rVV10 gives a sheet of SnTeS4 in Pmn21 (3 layers) an energy of cleavage of 0.38 J m-2. rVV10 gives a 2D sheet of rhombohedral ZrBrCl in R3m, rhombohedral (2-layer) an energy of cleavage of 0.36 J m-2. HSE06+D3 gives a 2D sheet of trigonal Mg2Ga2S5 in P-3m1, trigonal (1 layer thick) an energy of cleavage of 0.22 J m-2. r2SCAN+D3(BJ) predicts that a 2D sheet of monoclinic ZrTeSe4 in C2/m, monoclinic (2-layer) has an energy of cleavage of 0.34 J m-2. HSE06+D3 gives a 2D sheet of trigonal La2SnI2 in P-3m1, trigonal (3-layer) an energy of cleavage of 0.16 J m-2. MACE-MPA-0+D3(BJ) (machine-learned potential) predicts that a 2D sheet of monoclinic ordered Sn0.5Ge0.5S0.5Se1.5 in P21/m, monoclinic (1 layer thick) has an energy of cleavage of 0.40 J m-2. DFT-LDA predicts that a sheet of NiSe in R-3m (3 layers) has an energy of cleavage of 0.49 J m-2. rVV10 gives a 2D sheet of trigonal Ge2Te3 in P-31m, trigonal (4-layer) an energy of cleavage of 0.46 J m-2. r2SCAN+rVV10 predicts that a 2D sheet of trigonal FePb2C6N6 in P-3, trigonal (2-layer) has an energy of cleavage of 0.83 J m-2. HSE06+D3 predicts that a 2D sheet of rhombohedral GeSbTe3 in R-3, rhombohedral (2-layer) has an energy of cleavage of 0.22 J m-2. rVV10 gives a 2D sheet of orthorhombic molybdenum dichloride dioxide in Pmc21, orthorhombic (2-layer) an energy of cleavage of 0.12 J m-2. r2SCAN+rVV10 gives a sheet of CoTeBr in C2/m (3 layers) an energy of cleavage of 0.32 J m-2. r2SCAN+rVV10 predicts that a 2D sheet of monoclinic Pb4O2SBr2 in C2/m, monoclinic (2-layer) has an energy of cleavage of 0.48 J m-2. DFT-LDA predicts that a 2D sheet of 2H-niobium ditelluride (1 layer thick) has an energy of cleavage of 0.45 J m-2. r2SCAN+rVV10 gives a 2D sheet of triclinic molybdenum nitride trichloride in P-1, triclinic (2-layer) an energy of cleavage of 0.18 J m-2. r2SCAN+rVV10 gives a 2D sheet of trigonal PbClI in P3m1, trigonal (4-layer) an energy of cleavage of 0.19 J m-2. rVV10 gives a 2D sheet of trigonal HgGaTeI in P3m1, trigonal (2-layer) an energy of cleavage of 0.36 J m-2. BEEF-vdW predicts that a 2D sheet of orthorhombic FeGeOSe in Pca21, orthorhombic (2-layer) (remark: not the ground state; doubtful: the cells may differ in a second way, such as a distortion that only some of them made, so their differences needn't come from the stated change) has an energy of cleavage of 0.07 J m-2. r2SCAN+D3(BJ) predicts that a sheet of Hf3Ti2S4Se6 in Cm (2 layers) has an energy of cleavage of 0.38 J m-2. rVV10 gives a 2D sheet of rhombohedral titanium monofluoride in R-3m, rhombohedral (4-layer) an energy of cleavage of 0.37 J m-2. rVV10 predicts that a sheet of HfTe in P4/nmm (2 layers) has an energy of cleavage of 0.61 J m-2. HSE06+D3 predicts that a 2D sheet of monoclinic ordered BiSbSe1.5Te1.5 in P2/m, monoclinic (1 layer thick) has an energy of cleavage of 0.25 J m-2. SevenNet-0+D3(BJ) (machine-learned potential) gives a 2D sheet of monoclinic bismuth diselenide in C2/m, monoclinic (2-layer) an energy of cleavage of 0.67 J m-2. r2SCAN+D3(BJ) gives a 2D sheet of rhombohedral PtSSe in R-3m, rhombohedral (4-layer) an energy of cleavage of 0.50 J m-2. r2SCAN+D3(BJ) predicts that a 2D sheet of monoclinic HfTaNb2S8 in C2/m, monoclinic (1 layer thick) has an energy of cleavage of 0.44 J m-2. r2SCAN+rVV10 predicts that a 2D sheet of hexagonal Ni2PTe2 in P63/mmc, hexagonal (3-layer) has an energy of cleavage of 0.39 J m-2. r2SCAN+rVV10 gives a 2D sheet of trigonal Mg2Ga2S2Se3 in P-3m1, trigonal (2-layer) an energy of cleavage of 0.26 J m-2. HSE06+D3 predicts that a 2D sheet of orthorhombic thallium oxychloride in Pmmn, orthorhombic (3-layer) has an energy of cleavage of 0.16 J m-2. r2SCAN+D3(BJ) gives a 2D sheet of rhombohedral In3Se4 in R-3m, rhombohedral (1 layer thick) an energy of cleavage of 0.30 J m-2. optB88-vdW gives a sheet of SnPt2Se6 in P-31m (2 layers) an energy of cleavage of 0.35 J m-2. r2SCAN+D3(BJ) predicts that a sheet of SnSb3Te6 in Cm (1 layer) has an energy of cleavage of 0.37 J m-2. MACE-MPA-0+D3(BJ) (machine-learned potential) gives a 2D sheet of monoclinic ordered GaSe0.75S0.25 in C2/m, monoclinic (2-layer) an energy of cleavage of 0.33 J m-2.